DFT results

Q: What does r2SCAN+U give for Mn4O(PO4)2 in P21/c?
A: The formation energy is -2.37 eV/atom.

Task: estimate the DD-RSH-CAM result for Cs2ZrBr5I in I4mm ((100)-plane biaxial strain: +1.6%).
Answer: calculated band gap 4.81 eV

Task: estimate the r2SCAN+rVV10 result for Rb3OI in P63/mmc.
Answer: elastic constant (C11) 28.6 GPa, elastic constant (C12) 9.7 GPa, elastic constant (C13) 11.5 GPa, elastic constant (C33) 32.8 GPa and elastic constant (C44) 9.9 GPa

Q: What does DFT (PBEsol) give for In2Al3GaAs4Sb2 in Cm?
A: The bulk modulus is 58 GPa.